DFT (r2SCAN) run on TaNbP (Pnma) (remark: metallic, and in good metals electrons carry most of the heat) finished: Pugh's ratio B/G = 2.17, speed of sound (longitudinal) = 5.70 km/s, S-wave velocity VS = 3.04 km/s, Debye sound velocity vD = 3.40 km/s, Debye temperature θD = 404 K, minimum lattice thermal conductivity = 1.0 W/(m K)
r2SCAN+U run on K2LiPuCl5 (Cmc21) finished: μ_Pu = 5.44 μ_B
DFT (r2SCAN) run on Li2PdAg (Fm-3m), (311) slab finished: WF = 3.29 eV
r2SCAN+rVV10 run on Ni2PdTe3 (P21/m) finished: L* value = 78, redness (a*) = 2, CIE b* = 11, CIELAB chroma C* = 12
r2SCAN+U shifted to the HSE06 gap run on Sr3Cr2ZrO9 (C2) finished: refractive index along the b axis at 589 nm = 2.33, index of refraction at 589 nm for light polarized 38° from the c-axis = 2.34, refractive index n at 39° from [100] (λ = 589 nm) = 2.85
DFT (r2SCAN) run on Ba6AuZn2 (C2/m) finished: total spin magnetic moment with spin-orbit coupling = 0.57 μB per formula unit
HSEsol run on Mg2Zn2Se3Te (Cm) finished: computed smallest direct gap = 2.390 eV
PET-OMAD-S (machine-learned potential) run on Na2SrSnCl6 (R3) finished: G_VRH = 7.55 GPa, E_VRH = 20.34 GPa, elastic stiffness coefficient c11 = 33.61 GPa, elastic stiffness coefficient c12 = 19.43 GPa, elastic stiffness coefficient c13 = 17.73 GPa, elastic stiffness coefficient c33 = 25.38 GPa
r2SCAN+U run on K2HgUI6 (R3) finished: magnetisation μ0M = 0.045 T
DFT (r2SCAN) run on Te2SeO7 (Pmn21) finished: electronic contribution to the dielectric constant from r2SCAN = 4.01
r2SCAN+rVV10 run on YAsSe4 (P-1) finished: effective mass of holes at 6° to the b-axis = 0.60 m₀, mh* (10° from c) = 3.8 m₀, hole mass 10° off the bc-plane normal = 8.1 m₀
DFT (r2SCAN) run on TiCr2 contact to CdS(10-10) finished: interfacial energy σ = 0.00 J m⁻²
r2SCAN+rVV10 run on non-crystalline Al–Si–Mg–P–O (11.3 at.% Al, 11.3 at.% Si, 9.8 at.% Mg, 5.3 at.% P and 62.4 at.% O) (remark: a learned potential made the glass) finished: Cahill–Pohl κ_min at 300 K = 1.2 W/(m K), Cahill-Pohl minimum thermal conductivity at high temperature = 1.4 W/(m K), vL = 6.42 km/s, transverse acoustic velocity = 3.63 km/s
MACE-MPA-0 (machine-learned potential) run on Nb6Cr5Ni (Immm) finished: atomic volume = 14.9 Å3/atom
r2SCAN+rVV10 with HSE06 band edges run on La3Au3Bi4 (I-43d), interstitial Au, in the growth that favours it most finished: formation energy with the Fermi level at midgap = 0.62 eV
r2SCAN+rVV10 run on CaLa2Bi3 (Immm) finished: unscreened intraband plasma energy = 2.70 eV, lowest of the three principal unscreened plasma energies = 2.30 eV, lowest bulk plasmon energy = 12.32 eV, solar absorptance of an opaque sample = 62 %, VLT (10 nm film) = 47 %, spectral width of the indefinite-permittivity range = 0.00 eV
DFT (r2SCAN) run on Ce3PN5 (I4/mcm) finished: net magnetic moment μ = 0.22 μ_B/atom
DFT (r2SCAN) run on MgPo (F-43m) finished: computed band gap = 1.74 eV
r2SCAN with HSE06 band edges run on dolomite CaMg(CO3)2 (R-3), interstitial H, in the growth that favours it most (remark: further charges may be stable) finished: charge-state +1 formation energy (EF at the VB maximum) = -1.54 eV, charge-state -1 formation energy (EF at the VB maximum) = 5.60 eV
r2SCAN+rVV10 run on AgInSnBr6 (P42nm) finished: average net Bader charge per Ag atom = 0.56 e, average net Bader charge per In atom = 1.51 e, average net Bader charge per Sn atom = 1.22 e, average net Bader charge per Br atom = -0.55 e
r2SCAN+rVV10 run on ordered Bi2Te0.5S2.5 (C2/m) finished: mass density = 6.31 g/cm³, energy relative to competing phases = 135 meV per atom, atomisation energy per atom = 3.07 eV/atom
DFT (r2SCAN) run on Pr2(CN2)3 (C2/m) finished: conduction-band effective mass normal to the (001) plane = 0.33 m₀, effective mass of electrons along the crystallographic b axis = 2.3 m₀, electron m* (∥ a) = 3.3 m₀
EAM (force field) run on Ti2ZrAl5 (I4/mmm) finished: min. optical phonon freq. at Γ (imag. as negative) = 67.67 cm^-1
DFT (PBEsol) run on LiLa2NbO6 (P21/c) finished: atomic volume = 12.7 Å3/atom